Simulation summary

The (001) surface of K2NbCl2Br4 (C2/m) (5.9 Å film) was studied in TM, where its density of states within about 0.2 eV of the Fermi level equals 1.180 states/eV per atom.
BaCu2Sn (P63/mmc) was studied in r2SCAN meta-GGA, where its nearest neighbours (Cu–Sn) equals 2.62 Å and its nearest neighbours (Ba–Cu) equals 3.19 Å.
cubic Na₂Te (Fm-3m) was studied in r2SCAN meta-GGA, where its computed band gap equals 2.67 eV.
Within G₀W₀@r2SCAN, Ag3Hg (Pm-3m) is found to have a lifetime of electrons at 2 eV by G0W0 of 12.1 fs, an inelastic mean free path of electrons at 2 eV by G0W0 of 17.1 nm, an inelastic mean free path of electrons at 5 eV by G0W0 of 4.6 nm, a lifetime of holes at 2 eV by G0W0 of 12.6 fs and an inelastic mean free path of holes at 2 eV by G0W0 of 13.6 nm.
Within r2SCAN meta-GGA, monoclinic Hf₂Ni₂Pd₃Pt (Cm) is found to have a formation energy of -0.79 eV/atom.
triclinic Ag₂CrGe₈Te₁₁ (P1) was studied in r2SCAN meta-GGA, where its bulk modulus equals 35 GPa.
ScZrZnCd (I4/mmm) was studied in HSE06 hybrid DFT, where its lowest optical phonon at the zone centre (negative if imaginary) equals 88.96 cm⁻¹.
Ba2Ag5Ga4 (C2/m) was studied in r2SCAN meta-GGA, where its plasma frequency equals 3.16 eV, its rms Fermi velocity equals 4.44 ×10⁵ m/s, its resistivity times mean free path equals 23.5 ×10⁻¹⁶ Ω m², its lowest plasma frequency equals 2.83 eV, its highest plasma frequency equals 3.74 eV and its resistivity times mean free path along best axis equals 17.8 ×10⁻¹⁶ Ω m².
Within r2SCAN meta-GGA, cubic RuRhZnSn (F-43m) is found to have a lowest optical phonon at the zone centre (negative if imaginary) of 176.3 cm⁻¹.
tetragonal Rb₅AgO₂Se (P4/mmm) (on the lattice of Rb5AgO2Te) was studied in HSE06 hybrid DFT, where its mean distance to the nearest neighbour equals 2.674 Å and its mean distance from the Se site to its 12 nearest neighbours equals 3.816 Å.
Within r2SCAN meta-GGA, monoclinic BaEu₂Si₃O₁₀ (P2₁/m) is found to have a magnetisation of 0.63 T.
Within r2SCAN meta-GGA, tetragonal LaTaNbRu₂ (I-4m2) is found to have a unscreened plasma energy of free electrons of 3.60 eV, a least unscreened plasma energy over polarisations of 3.02 eV, a lowest plasmon of 13.19 eV, a sunlight absorbed by an opaque piece of 45 %, a daylight through a 10 nm film of 21 % and a width of hyperbolic range of 0.00 eV.